Simulation summary

We ran DFT-HSE06 on Na2CdInO4 (P2/m) and found that its largest magnitude of the magnetisation integrated over one O-centred atomic sphere is 0.29 μ_B.
We ran DFT-HSE06 on Au2MgNiO6 (#15) and found that its largest magnitude of the magnetisation integrated over one Ni-centred atomic sphere is 1.38 μ_B and its largest magnitude of the magnetisation integrated over one O-centred atomic sphere is 0.44 μ_B.
We ran DFT-HSE06 on GaO3V (#63) and found that its largest magnitude of the magnetisation integrated over one V-centred atomic sphere is 1.58 μ_B.
When O6Ra2WY (#166) is calculated with DFT-HSE06, the largest magnitude of the magnetisation integrated over one W-centred atomic sphere is 0.42 μ_B.
We ran DFT-HSE06 on Ag2HNa3O14P4 (#2) and found that its largest magnitude of the magnetisation integrated over one Ag-centred atomic sphere is 0.54 μ_B.
We ran DFT-HSE06 on BaSr7Mn3Ti5O24 (Cm) and found that its largest magnitude of the magnetisation integrated over one Mn-centred atomic sphere is 2.59 μ_B.
We ran DFT-HSE06 on Br3MnNa (#40) and found that its largest magnitude of the magnetisation integrated over one Mn-centred atomic sphere is 4.40 μ_B.
We ran DFT-HSE06 on CuO7P2Pd (#5) and found that its largest magnitude of the magnetisation integrated over one Cu-centred atomic sphere is 0.80 μ_B.
When AsBiCrO6 (#5) is calculated with DFT-HSE06, the largest magnitude of the magnetisation integrated over one Cr-centred atomic sphere is 1.68 μ_B.
When Li4NiO6Sb (#5) is calculated with DFT-HSE06, the largest magnitude of the magnetisation integrated over one Ni-centred atomic sphere is 0.88 μ_B.
When Ba2FeHO14P4 (#1) is calculated with DFT-HSE06, the largest magnitude of the magnetisation integrated over one Fe-centred atomic sphere is 4.11 μ_B.
When GaGeNi2O6 (#146) is calculated with DFT-HSE06, the largest magnitude of the magnetisation integrated over one Ni-centred atomic sphere is 1.68 μ_B and the largest magnitude of the magnetisation integrated over one O-centred atomic sphere is 0.12 μ_B.
When CeHO5S (#14) is calculated with DFT-HSE06, the largest magnitude of the magnetisation integrated over one Ce-centred atomic sphere is 0.95 μ_B.
When BaFe2NdO5 (#123) is calculated with DFT-HSE06 (remark: 4f moments left out), the largest magnitude of the magnetisation integrated over one Fe-centred atomic sphere is 3.77 μ_B.
We ran DFT-HSE06 on AuNa2O2 (#139) and found that its largest magnitude of the magnetisation integrated over one O-centred atomic sphere is 0.35 μ_B and its largest magnitude of the magnetisation integrated over one Au-centred atomic sphere is 0.25 μ_B.
When In2Cr2F7 (Cmmm) is calculated with DFT-HSE06, the largest magnitude of the magnetisation integrated over one Cr-centred atomic sphere is 3.23 μ_B.